Calculated properties

Formula; Space group; Functional; Result
Co3PtPd2; C2/m; EAM (force field); "volume of the unit cell 156.5 Å³; number of atoms in the cell 12"
beta-calcium nitride; -; DFT-r2SCAN; "volume of the unit cell (hexagonal axes) 542.7 Å³; number of formula units Z 6"